According to r2SCAN, Ac4Cd4AsP3O4 (I4mm) has a cell volume (Z = 2) of 689.0 Å³.

At the PET-OMat-S (machine-learned potential) level, Ti3NbNi2 (P4/mmm, tetragonal) shows a volume of the conventional unit cell of 89.47 Å³, a number of formula units Z of 1 and a volume per atom of 14.91 Å³.